Calculated properties

HfSnO4 [P-4m2]; PBEsol; unit-cell volume (6 atoms) 67.30 Å³
TaNbCN [Pm]; MACE-MPA-0 (machine-learned potential); unit-cell volume (8 atoms) 90.34 Å³; volume per atom 11.29 Å³